DFT results

ε-Mg23Al30, (10-11)-oriented surface / r2SCAN meta-GGA (remark: on (10−11), next to Al and Mg) / Ea(H2(g) dissociative adsorption, r2SCAN): 0.607 eV / r2SCAN energy of H2 fragments coadsorbed on neighboring sites: -0.12 eV / transition-state (TS) energy for H2 splitting at the r2SCAN level: 0.61 eV